Q: What does DFT-PBEsol give for Si2CGe in Pmc21?
A: The conventional cell volume (Z = 2) is 120.1 Å³.

Q: What does DFT-r2SCAN give for AlGe2 in Pmma?
A: The unit-cell volume is 745.2 Å³ and the number of atoms in the cell is 36.

Q: What does DFT-PBE give for YBi2O4Cl in #123?
A: The conventional cell volume (8 atoms) is 138.0 Å³ and the volume per atom is 17.25 Å³.

Q: What does DFT-r2SCAN give for GdGaWO6 in #4?
A: The unit cell volume is 218.7 Å³ and the number of formula units Z is 2.

Q: What does DFT-PBE give for HfPtSi2 in #51?
A: The volume of the conventional unit cell is 130.8 Å³ and the number of atoms in the cell is 8.

Task: estimate the DFT-r2SCAN result for cristobalite-type BAsO4 in #82.
Answer: unit cell volume (Z = 2) 137.0 Å³

Q: What does DFT-r2SCAN give for ScZrC in #74?
A: The cell volume is 417.6 Å³ and the number of formula units Z is 8.

Q: What does r2SCAN+rVV10 give for scheelite-type BaWO4?
A: The conventional cell volume is 396.5 Å³ and the number of formula units Z is 4.

Q: What does DFT-r2SCAN give for MgPdAuZn in #47?
A: The cell volume (Z = 1) is 62.16 Å³ and the volume per atom is 15.54 Å³.

Task: estimate the MACE-MPA-0 (machine-learned potential) result for MgCd3Zn4O8 in #156.
Answer: volume of the unit cell 223.8 Å³, number of formula units Z 1 and volume per atom 13.99 Å³

Q: What does MACE-MPA-0+D3(BJ) (machine-learned potential) give for Sr3Ca5As4 in #5?
A: The volume of the conventional unit cell is 682.4 Å³ and the number of formula units Z is 2.

Task: estimate the SevenNet-l3i5 (machine-learned potential) result for Zr3Ti3Ta2N2 in #69.
Answer: unit cell volume 667.9 Å³ and number of formula units Z 4

Q: What does DFT-PBEsol give for BeCdZn2Te4 in #115?
A: The cell volume is 222.6 Å³ and the number of formula units Z is 1.

Task: estimate the DFT-PBEsol result for LiAg2SbSe4 in #82.
Answer: unit cell volume (16 atoms) 414.2 Å³ and volume per atom 25.89 Å³

Q: What does optB88-vdW give for vulcanite CuTe?
A: The unit-cell volume is 93.84 Å³ and the number of atoms in the cell is 4.

Q: What does DFT-r2SCAN give for SrCuCrS3 in #63?
A: The volume of the unit cell (24 atoms) is 448.3 Å³.

Task: estimate the DFT-r2SCAN result for Sc3Zn2Al in #65.
Answer: unit cell volume (12 atoms) 225.2 Å³

Task: estimate the DFT-PBEsol result for Y3Rh2Ag in #123.
Answer: cell volume (6 atoms) 123.5 Å³ and volume per atom 20.59 Å³

Q: What does PET-MAD-S 1.6 (machine-learned potential) give for AgSn in #166?
A: The unit cell volume (hexagonal axes) is 131.1 Å³, the number of formula units Z is 3 and the volume per atom is 21.85 Å³.

Q: What does DFT-r2SCAN give for Mg2Cu in #164?
A: The unit cell volume is 109.9 Å³ and the number of atoms in the cell is 6.

Task: estimate the r2SCAN+rVV10 result for BaAgSb in #187.
Answer: unit cell volume (3 atoms) 94.29 Å³

Task: estimate the DFT-r2SCAN result for AgIr2S4 in Fd-3m.
Answer: unit-cell volume 1039 Å³, number of formula units Z 8 and volume per atom 18.55 Å³

Task: estimate the rev-vdW-DF2 result for AsP in Cmc21.
Answer: unit cell volume (Z = 4) 169.9 Å³

Task: estimate the DFT-r2SCAN result for Sc5MgSi in C2/c.
Answer: volume of the conventional unit cell 1294 Å³, number of atoms in the cell 56 and volume per atom 23.11 Å³